DFT results

1. SrRhGe$_{2}$Si [I4mm, No. 107]: r2SCAN+rVV10 unit cell volume (Z = 2) 193.4 Å³
2. La$_{2}$RuZn$_{2}$ [C2/m, No. 12]: DFT-r2SCAN volume of the unit cell (Z = 4) 486.0 Å³
3. rhombohedral Sb [R-3m]: optB88-vdW volume of the conventional unit cell (hexagonal axes) 192.5 Å³, number of atoms in the cell 6
4. CdZn$_{3}$S$_{2}$Se$_{2}$ [Amm2, No. 38]: vdW-DF3-opt1 cell volume V 356.0 Å³, number of formula units Z 2
5. K$_{2}$BaMgBi$_{2}$ [Pmc2$_{1}$, No. 26]: r2SCAN+rVV10 volume of the unit cell 445.8 Å³, number of atoms in the cell 12, volume per atom 37.15 Å³
6. Co4SiGe3 [Cm]: DFT-r2SCAN unit-cell volume 199.9 Å³, number of formula units Z 2
7. MgZn2BeTe4 [Pc]: r2SCAN+rVV10 unit cell volume (Z = 2) 445.3 Å³
8. Hf$_{3}$Sn [Pm$\bar{3}$n, No. 223]: PET-OMat-S (machine-learned potential) unit cell volume 174.7 Å³, number of atoms in the cell 8, volume per atom 21.84 Å³
9. LaZnSi [I$\bar{4}$m2, No. 119]: DFT-PBEsol cell volume (12 atoms) 258.6 Å³
10. SrPdSn3 [I4mm]: AM05 conventional cell volume 261.3 Å³, number of atoms in the cell 10, volume per atom 26.13 Å³
11. Hf3TiO8 [P-1]: DFT-r2SCAN unit cell volume (24 atoms) 267.1 Å³, volume per atom 11.13 Å³
12. Mg$_{2}$CdNd [Fm$\bar{3}$m, No. 225]: DFT-PBEsol unit cell volume 375.5 Å³, number of atoms in the cell 16, volume per atom 23.47 Å³
13. Sr$_{2}$CoGe [R3m, No. 160]: DFT-r2SCAN unit cell volume (hexagonal axes) 370.7 Å³, number of atoms in the cell 12
14. TaMnFeBe [F$\bar{4}$3m, No. 216]: DFT-r2SCAN unit-cell volume (16 atoms) 203.5 Å³
15. gamma′-trinickel aluminide [Pm$\bar{3}$m, No. 221]: MACE-MPA-0 (machine-learned potential) unit-cell volume 45.17 Å³, number of formula units Z 1
16. MgCuZn$_{2}$Se$_{4}$ [I$\bar{4}$2m, No. 121]: DFT-HSE06 volume of the conventional unit cell 373.3 Å³, number of formula units Z 2, volume per atom 23.33 Å³
17. PbB$_{6}$O$_{10}$ [C2, No. 5]: DFT-r2SCAN conventional cell volume 388.3 Å³, number of atoms in the cell 34
18. VCu$_{3}$ [Fm$\bar{3}$m, No. 225]: DFT-PBEsol cell volume 188.2 Å³, number of atoms in the cell 16
19. CuGe3Te4 [Cmmm]: DFT-PBE unit cell volume (Z = 2) 402.5 Å³
20. BaRh$_{3}$Zn$_{2}$ [P6/mmm, No. 191]: DFT-r2SCAN cell volume V 108.4 Å³, number of formula units Z 1
21. elpasolite Rb$_{2}$NaYF$_{6}$: r2SCAN+rVV10 unit cell volume 673.2 Å³, number of atoms in the cell 40
22. Al$_{3}$P$_{2}$As [I$\bar{4}$m2, No. 119]: DFT-r2SCAN unit cell volume 254.9 Å³, number of atoms in the cell 12
23. Li$_{6}$S$_{2}$HI [C2, No. 5]: DFT-PBEsol volume of the conventional unit cell 354.8 Å³, number of formula units Z 2, volume per atom 17.74 Å³
24. TlUF$_{6}$ [R$\bar{3}$, No. 148]: DFT-PBEsol cell volume (hexagonal axes) 414.4 Å³, number of formula units Z 3